When Ga4AlAs5 (space group R3m) is calculated with r²SCAN+rVV10, the magnetic moment per formula unit is 0.00 μB.